Calculated properties

Formula & Space group & System & Method & Remark & Result \\
\hline
AsIF3 & Pc & - & r2SCAN+rVV10 & - & unscreened Drude plasma frequency ħω_p 3.66 eV; minimum unscreened ħω_p over polarizations 0.01 eV; lowest plasmon energy 4.59 eV; threshold photon energy ħω_ib for interband absorption 1.63 eV; width of the transparency window above the plasmon 2.08 eV; total solar absorptance of an opaque surface 63 % \\
UTe2I2 & C2/m & - & r2SCAN+rVV10 & - & formation energy relative to the convex hull 7 meV per atom; E$_{coh}$ 3.66 eV atom⁻¹; mass density 6.41 g/cm3; formation energy per atom including spin-orbit coupling -0.869 eV atom⁻¹ \\
LaRhAl$_{5}$ & P4/mmm, #123 & - & r²SCAN & - & aluminum 3p occupation number per atom 1.9; occupied Al 3p band centre relative to E$_{F}$ -3.16 eV \\
hexagonal PtSn(10-11)/TiO$_{2}$(100) [P4$_{2}$/mnm] interface & - & - & r2SCAN+rVV10 & this method failed a lab check: work of separation & work of separation 0.673 J m⁻² \\
PdIn & Pm-3m, #221 & +0.75% uniaxial deformation along [111] & SOGGA & without LO-TO splitting & ω$_{max}$(Γ) 154 1/cm \\
Cs$_{2}$NbTe$_{3}$ & Cmcm, #63 & - & r2SCAN+rVV10 & - & cell volume per atom 42.7 Å3/atom \\
orthorhombic YGe(010)/monoclinic Te$_{2}$O$_{5}$(001) Schottky contact & - & - & r2SCAN+rVV10 with HSE06 band edges & this method failed a lab check: a barrier's change between two metals on one substrate & electron injection barrier 0.39 eV; hole injection barrier 2.94 eV \\
RbNaCeO$_{3}$ & P2$_{1}$/m, #11 & - & r²SCAN & - & cell volume per atom 18.4 Å3/atom \\
rutile SnO$_{2}$ & P4$_{2}$/mnm, #136 & silver at the tin position & r2SCAN with HSE06 band edges & - & unpaired-electron count n$_{unp}$ at a net charge of +1 0.00; unpaired-electron count n$_{unp}$ at a net charge of 0 1; unpaired-electron count n$_{unp}$ at a net charge of -1 2 \\
KAc$_{2}$PaSe$_{6}$ & R3, #146 & - & r2SCAN+rVV10 & - & formation energy relative to the convex hull 96 meV per atom; E$_{coh}$ 5.07 eV atom⁻¹; mass density 5.80 g/cm3; formation energy per atom including spin-orbit coupling -1.912 eV atom⁻¹ \\
NaLi$_{2}$YSb$_{2}$ & P-3m1, #164 & - & r²SCAN & - & Bader partial charge averaged over Na sites 0.79 e; Bader partial charge averaged over Li sites 0.86 e; Bader partial charge averaged over Y sites 1.77 e; Bader partial charge averaged over Sb sites -2.14 e \\
ZrTi$_{3}$CrMn$_{3}$Fe$_{4}$ & R3m, #160 & u: 5.6, double counting: fixed, bands: pbesol, kelvin: 600 & PBEsol+DMFT at 600 K with U = 5.6 eV and a fixed double counting, paramagnetic & - & DMFT gap in the paramagnetic phase 0.0 eV; DMFT mass enhancement 1.88; coefficient of the T-linear electronic heat capacity per formula unit in DMFT 96.8 mJ/(mol K²); largest persistent on-site moment along one axis in the paramagnetic DMFT solution 0.88 μB; largest instantaneous local magnetic moment along one axis from DMFT 2.22 μB \\